First-principles data

LDA gives CoCuAl4 in I422 a volume of the unit cell of 162.4 Å³ and a number of formula units Z of 2.